Simulation summary

ordered Mg0.5Zn0.5Se (space group Pna21) was studied in r2SCAN+rVV10, where its vibrational entropy (50 K) equals 9.0 J/(mol K), its vibrational entropy (100 K) equals 24.8 J/(mol K), its vibrational entropy (200 K) equals 50.6 J/(mol K), its vibrational entropy (298 K) equals 68.6 J/(mol K), its vibrational entropy (600 K) equals 102.2 J/(mol K) and its vibrational entropy (1000 K) equals 127.4 J/(mol K).

Within r2SCAN, Mn2Pd3Zn (space group P2/m) is found to have an energy above hull of 12 meV/atom, a cohesive energy of 3.92 eV/atom, a states at Fermi level of 0.14 per eV per atom, an unenhanced Sommerfeld coefficient of 1.98 mJ/(mol K²) and a density of 9.46 g/cm³.

Within harmonic phonons (r2SCAN+U, with PBEsol+U's Born charges), tetragonal strontium nickel tungstate (Sr2NiWO6) is found to have a ratio of the lowest phonon gap's upper edge to its lower (1 if there is no gap) by r2SCAN+U of 1.21, a zero-point energy by r2SCAN+U of 60.0 meV per atom, a vibrational entropy at 298 K by r2SCAN+U of 228 J/(mol K) and a harmonic heat capacity at 298 K by r2SCAN+U of 198 J/(mol K).

Within r2SCAN, Sr4AlGe3 (space group Pmm2) is found to have an energy above hull of 25 meV/atom, a cohesive energy of 3.43 eV/atom, a states at Fermi level of 0.26 per eV per atom, an unenhanced Sommerfeld coefficient of 4.88 mJ/(mol K²) and a density of 4.14 g/cm³.

Within r2SCAN, MgTaRu2 (space group Fm-3m) is found to have an energy above hull of 11 meV/atom, a cohesive energy of 5.95 eV/atom, a states at Fermi level of 0.70 per eV per atom, an unenhanced Sommerfeld coefficient of 6.56 mJ/(mol K²), a density of 11.24 g/cm³ and a formation energy with spin-orbit coupling of -0.388 eV/atom.

ordered Ni3Te1.5Se0.5 (space group R3) was studied in PBEsol+DMFT, where its electronic heat capacity coefficient γ equals 6.850 mJ/(mol K²).

Sc12Co5Sn (space group Immm) was studied in r2SCAN, where its energy above hull equals 0.0 meV/atom, its cohesive energy equals 4.46 eV/atom, its states at Fermi level equals 0.55 per eV per atom, its unenhanced Sommerfeld coefficient equals 23.6 mJ/(mol K²), its density equals 4.51 g/cm³ and its formation energy with spin-orbit coupling equals -0.286 eV/atom.

Ru2Hf2C3 (space group C2/m) (uniaxially strained by +2.25% along [001]) was studied in PBEsol+DMFT, where its electronic heat capacity coefficient γ equals 10.017 mJ/(mol K²).

Ta5Al3 (space group Cmmm) was studied in r2SCAN, where its energy above hull equals 72 meV/atom, its cohesive energy equals 6.56 eV/atom, its states at Fermi level equals 0.55 per eV per atom, its unenhanced Sommerfeld coefficient equals 10.32 mJ/(mol K²), its density equals 12.02 g/cm³ and its formation energy with spin-orbit coupling equals -0.241 eV/atom.

neptunium hexaboride (NpB6) (space group Pm-3m) was studied in r2SCAN, where its energy above hull equals 0.0 meV/atom, its cohesive energy equals 6.40 eV/atom, its states at Fermi level equals 0.25 per eV per atom, its unenhanced Sommerfeld coefficient equals 4.13 mJ/(mol K²), its density equals 7.25 g/cm³ and its formation energy with spin-orbit coupling equals -0.436 eV/atom.

Within r2SCAN, PrRuGe (space group P4/nmm) is found to have an energy above hull of 0.0 meV/atom, a states at Fermi level of 0.74 per eV per atom, an unenhanced Sommerfeld coefficient of 5.25 mJ/(mol K²) and a density of 8.08 g/cm³.

Within r2SCAN, TiPd2Pt (space group Amm2) is found to have an energy above hull of 15 meV/atom, a cohesive energy of 5.40 eV/atom, a states at Fermi level of 0.28 per eV per atom, an unenhanced Sommerfeld coefficient of 2.64 mJ/(mol K²), a density of 12.74 g/cm³ and a formation energy with spin-orbit coupling of -0.751 eV/atom.